Computed values

With HSE06, we obtain for Ti2GaN in P63/mmc (+0.8% uniaxial strain along [1-100]) a calculated energy gap of 0.00 eV.